Computed values

CaIrRuGe2 (space group No. 119) by vdW-DF3-opt1 → unit cell volume (10 atoms) 177.9 Å³
Y3LiAl2 (space group No. 123) by PET-MAD-S 1.6 (machine-learned potential) → conventional cell volume 146.2 Å³, number of formula units Z 1, volume per atom 24.36 Å³
AlTi2Se4 (space group No. 227) by r2SCAN+rVV10 → unit cell volume 1219 Å³, number of formula units Z 8
VS2 (space group P42/mnm) by MACE-MPA-0 (machine-learned potential) → volume of the unit cell (Z = 2) 103.0 Å³
WMoC (space group No. 160) by GGA-PBEsol → unit cell volume (hexagonal axes) 109.9 Å³, number of formula units Z 3
W3NbS4Te4 (space group No. 156) by r2SCAN+D3(BJ) → volume of the unit cell 259.8 Å³, number of atoms in the cell 12
YScF6 (space group Fm-3m) by LDA → volume of the conventional unit cell (32 atoms) 558.3 Å³
Bi3TeS3 (space group Cm) by r2SCAN+D3(BJ) → unit cell volume 389.6 Å³, number of atoms in the cell 14, volume per atom 27.83 Å³
Mg2Hg2SeTe3 (space group Cm) by GGA-PBE → volume of the unit cell (16 atoms) 539.9 Å³
PdNi2 (space group C2/c) by PET-OMat-S (machine-learned potential) → unit cell volume (Z = 4) 148.9 Å³, volume per atom 12.41 Å³
Sc2PdZn (space group Fm-3m) by PET-OMat-S (machine-learned potential) → cell volume V 296.2 Å³, number of atoms in the cell 16
V6FeNi (space group No. 200) by r²SCAN → volume of the conventional unit cell (Z = 1) 99.60 Å³
TiSi2O6 (space group No. 21) by PW91 → unit cell volume 288.0 Å³, number of atoms in the cell 18
NiWSe4 (space group P2/c) by HISS → cell volume (Z = 2) 223.3 Å³
Ba3SrGe2Te8 (space group No. 6) by r²SCAN → volume of the conventional unit cell 534.4 Å³, number of formula units Z 1
ZnNbCu4 (space group No. 216) by GGA-PBEsol → cell volume V 308.0 Å³, number of atoms in the cell 24
Ba4Pt4ZnCd3 (space group No. 44) by GGA-PBEsol → unit-cell volume (24 atoms) 645.8 Å³, volume per atom 26.91 Å³
Ag2GeTe3 (space group No. 9) by r²SCAN → unit cell volume (24 atoms) 751.0 Å³
HfCdZn (space group No. 129) by r²SCAN → unit cell volume (Z = 2) 113.9 Å³
ScTi2Pb (space group No. 63) by r²SCAN → volume of the conventional unit cell 329.9 Å³, number of formula units Z 4, volume per atom 20.62 Å³
Li2TaNbO6 (space group No. 146) by PET-OMAD-S (machine-learned potential) → volume of the conventional unit cell (hexagonal axes) 315.0 Å³, number of formula units Z 3
Pt2AuCu3 (space group No. 123) by LDA → cell volume V 78.79 Å³, number of formula units Z 1
Sr2HfPbO6 (space group No. 38) by GGA-PBEsol → conventional cell volume 293.5 Å³, number of atoms in the cell 20
SrRu2Si2 (space group I4/mmm) by r²SCAN → unit cell volume 183.5 Å³, number of atoms in the cell 10, volume per atom 18.35 Å³
magnesium orthosilicate (Mg2SiO4) (space group No. 227) by rigid-ion Morse (force field) → unit-cell volume (56 atoms) 542.0 Å³, volume per atom 9.679 Å³
cubic Laves phase GdPt2 by MACE-MPA-0 (a learned potential that was trained on PBE), at its own relaxed structure and not DFT's → unit cell volume 460.6 Å³, number of formula units Z 8, volume per atom 19.19 Å³
In2S3 (space group Cc) by GGA-PBEsol → volume of the unit cell 508.0 Å³, number of formula units Z 4, volume per atom 25.40 Å³
Au9In3Bi2Sb (space group R3) by SevenNet-l3i5 (machine-learned potential) → unit cell volume (hexagonal axes) 1051 Å³, number of atoms in the cell 45
cubic PZO by revPBE → unit cell volume 74.92 Å³, number of atoms in the cell 5
Co4Nb2O9 (space group P-3c1) by RPBE → cell volume V (30 atoms) 337.8 Å³, volume per atom 11.26 Å³
SrCaMo2O8 (space group No. 82) by r2SCAN+D3(BJ)-ATM → volume of the unit cell 327.7 Å³, number of formula units Z 2
Pr3Th4N7 (space group No. 146) by r²SCAN → unit cell volume (hexagonal axes) 732.5 Å³, number of atoms in the cell 42